Simulation summary

## C$_{16}$H$_{20}$MnN$_{2}$O$_{18}$ in P-1
r²SCAN+U+rVV10 shifted to the HSE06 gap results
refractive index at 589 nm (at 30° from b): 1.59
refractive index at 589 nm (at 20° from a): 1.90
refractive index at 589 nm (at 10° from c): 2.11

## RbSrHoBr$_{6}$ in P-31c
r²SCAN+rVV10 shifted to the HSE06 gap results
refractive index at 589 nm (across c): 1.74
refractive index at 589 nm (along c): 1.73

## Li$_{3}$Pb$_{2}$NpS$_{6}$ in C2/m
r²SCAN shifted to the HSE06 gap results
refractive index at 589 nm (at 3° from c): 3.00
refractive index at 589 nm (nearly perpendicular to the bc plane): 3.12
refractive index at 589 nm (along b): 3.34

## Ti$_{6}$CBr$_{12}$ in P-1
r²SCAN+U+rVV10 shifted to the HSE06 gap results
refractive index at 589 nm (at 22° from c): 2.70
refractive index at 589 nm (at 63° from b): 2.82
refractive index at 589 nm (at 37° from b): 3.16

## YbTcSi$_{2}$O$_{7}$ in C2
r²SCAN shifted to the HSE06 gap results
refractive index at 589 nm (along b): 1.01
refractive index at 589 nm (nearly perpendicular to the ab plane): 1.94
refractive index at 589 nm (at 7° from a): 1.99

## BaUI6 in Cc
r²SCAN+rVV10 shifted to the HSE06 gap results
refractive index at 589 nm (at 38° from c): 2.06
refractive index at 589 nm (at 26° from a): 2.07
refractive index at 589 nm (along b): 2.09

## BeAs2 in P21/c
r²SCAN shifted to the HSE06 gap results
refractive index at 589 nm (along c): 3.35
refractive index at 589 nm (along b): 3.50
refractive index at 589 nm (perpendicular to the bc plane): 3.65

## Li2CeCu2S4 in C2/m
r²SCAN shifted to the HSE06 gap results
refractive index at 589 nm (at 26° from a): 2.77
refractive index at 589 nm (along b): 3.00
refractive index at 589 nm (at 57° from c): 3.84

## RbFe$_{2}$Cl$_{6}$ in C2
r²SCAN+U+rVV10 shifted to the HSE06 gap results
refractive index at 589 nm (at 6° from a): 1.78
refractive index at 589 nm (nearly perpendicular to the ab plane): 1.81
refractive index at 589 nm (along b): 1.86